DFT results

compound; space group; case; theory; magnetic ions' share of the states at the poorer edge of the gap by DMFT, taken as 0 if there is no gap or a wide band sets it [%]
Al3Co8CuTa4; Pm-3m; j: 0.44, double counting: fixed, bands: pbesol, kelvin: 600; PBEsol+DMFT at 600 K with J = 0.44 eV and a fixed double counting; 0.00
CoPd5Te4; I222; double counting: fixed, bands: pbesol, kelvin: 600; PBEsol+DMFT at 600 K with a fixed double counting; 0.00
HfTi2Fe2Rh3Sn3; Imm2; double counting: fixed, bands: r2scan, kelvin: 600; r2SCAN+DMFT at 600 K with a fixed double counting; 0.00
CoPdGe; Pnma; double counting: fixed, bands: r2scan, kelvin: 600; r2SCAN+DMFT at 600 K with a fixed double counting; 0.00